With r2SCAN meta-GGA, we obtain for Ga17Al12 in I-43m, No. 217 a reflectance (450 nm) of 92 %, a reflectance (550 nm) of 92 %, a reflectance (633 nm) of 92 % and a reflectance (650 nm) of 92 %.

With r2SCAN meta-GGA, we obtain for Cu6Au2Ga in C2/m, No. 12 a reflectance (450 nm) of 60 %, a reflectance (550 nm) of 68 %, a reflectance (633 nm) of 73 % and a reflectance (650 nm) of 75 %.

With r2SCAN meta-GGA, we obtain for Sc3PSe2 in Immm, No. 71 a reflectance (450 nm) of 25 %, a reflectance (550 nm) of 19 %, a reflectance (633 nm) of 19 % and a reflectance (650 nm) of 20 %.

Calculations on Ag3Au3Sn2 in C2/m with r2SCAN meta-GGA yield a reflectance (450 nm) of 68 %, a reflectance (550 nm) of 70 %, a reflectance (633 nm) of 69 % and a reflectance (650 nm) of 70 %.

Calculations on YPd3Ag2 in Cmmm, No. 65 with r2SCAN meta-GGA yield a reflectance (450 nm) of 47 %, a reflectance (550 nm) of 46 %, a reflectance (633 nm) of 48 % and a reflectance (650 nm) of 49 %.

With r2SCAN meta-GGA, we obtain for LaMgMnSi2 in I-4m2, No. 119 a reflectance (450 nm) of 47 %, a reflectance (550 nm) of 47 %, a reflectance (633 nm) of 48 % and a reflectance (650 nm) of 48 %.

Calculations on Ag3Ga6Al in P-3m1, No. 164 with r2SCAN meta-GGA yield a reflectance (450 nm) of 82 %, a reflectance (550 nm) of 81 %, a reflectance (633 nm) of 82 % and a reflectance (650 nm) of 82 %.

Calculations on CaZn4 in I4/mmm, No. 139 with r2SCAN meta-GGA yield a reflectance (450 nm) of 68 %, a reflectance (550 nm) of 80 %, a reflectance (633 nm) of 78 % and a reflectance (650 nm) of 78 %.

With r2SCAN meta-GGA, we obtain for Au3Zn2Ga2 in C2/m, No. 12 a reflectance (450 nm) of 68 %, a reflectance (550 nm) of 70 %, a reflectance (633 nm) of 73 % and a reflectance (650 nm) of 73 %.

With r2SCAN meta-GGA, we obtain for Sc4NiPdCu2 in R-3m, No. 166 a reflectance (450 nm) of 30 %, a reflectance (550 nm) of 37 %, a reflectance (633 nm) of 44 % and a reflectance (650 nm) of 46 %.

With r2SCAN meta-GGA, we obtain for Mg6AgAu5 in Cmmm, No. 65 a reflectance (450 nm) of 87 %, a reflectance (550 nm) of 87 %, a reflectance (633 nm) of 85 % and a reflectance (650 nm) of 85 %.

With r2SCAN meta-GGA, we obtain for La5RhZn4 in P4/mmm, No. 123 a reflectance (450 nm) of 58 %, a reflectance (550 nm) of 59 %, a reflectance (633 nm) of 54 % and a reflectance (650 nm) of 55 %.

Calculations on La2Pt3Ga6 in P-62m, No. 189 with r2SCAN meta-GGA yield a reflectance (450 nm) of 44 %, a reflectance (550 nm) of 47 %, a reflectance (633 nm) of 62 % and a reflectance (650 nm) of 64 %.

Calculations on CrMn2Ni in P4/mmm, No. 123 with r2SCAN meta-GGA yield a reflectance (450 nm) of 46 %, a reflectance (550 nm) of 43 %, a reflectance (633 nm) of 45 % and a reflectance (650 nm) of 46 %.

Calculations on Au5ZnGa in Cmcm, No. 63 with r2SCAN meta-GGA yield a reflectance (450 nm) of 62 %, a reflectance (550 nm) of 66 %, a reflectance (633 nm) of 71 % and a reflectance (650 nm) of 72 %.

With r2SCAN meta-GGA, we obtain for Hf6MoIn5 in Cmmm, No. 65 a reflectance (450 nm) of 52 %, a reflectance (550 nm) of 51 %, a reflectance (633 nm) of 53 % and a reflectance (650 nm) of 53 %.

With r²SCAN+U, we obtain for Sr2MnAlO6 in Fm-3m, No. 225 a reflectance (450 nm) of 16 %, a reflectance (550 nm) of 11 %, a reflectance (633 nm) of 8 % and a reflectance (650 nm) of 8 %.

With r2SCAN meta-GGA, we obtain for Hf2S in P-3m1, No. 164 a reflectance (450 nm) of 51 %, a reflectance (550 nm) of 50 %, a reflectance (633 nm) of 47 % and a reflectance (650 nm) of 47 %.

Calculations on Sr2Pt3AuAs4 in P-4m2, No. 115 with r2SCAN meta-GGA yield a reflectance (450 nm) of 40 %, a reflectance (550 nm) of 43 %, a reflectance (633 nm) of 51 % and a reflectance (650 nm) of 54 %.

With r2SCAN meta-GGA, we obtain for Sc2NiSn6 in Cmmm, No. 65 a reflectance (450 nm) of 58 %, a reflectance (550 nm) of 59 %, a reflectance (633 nm) of 61 % and a reflectance (650 nm) of 62 %.

Calculations on La2IrCu in P21/m, No. 11 with r2SCAN meta-GGA yield a reflectance (450 nm) of 49 %, a reflectance (550 nm) of 48 %, a reflectance (633 nm) of 49 % and a reflectance (650 nm) of 50 %.

Calculations on HfNiZn5 in P4/mmm with r2SCAN meta-GGA yield a reflectance (450 nm) of 50 %, a reflectance (550 nm) of 55 %, a reflectance (633 nm) of 50 % and a reflectance (650 nm) of 51 %.

With r2SCAN meta-GGA, we obtain for LaRhSe in P3m1, No. 156 a reflectance (450 nm) of 39 %, a reflectance (550 nm) of 46 %, a reflectance (633 nm) of 49 % and a reflectance (650 nm) of 49 %.

With r²SCAN+rVV10, we obtain for TaNbCTe2 in P3m1, No. 156 a reflectance (450 nm) of 46 %, a reflectance (550 nm) of 40 %, a reflectance (633 nm) of 42 % and a reflectance (650 nm) of 46 %.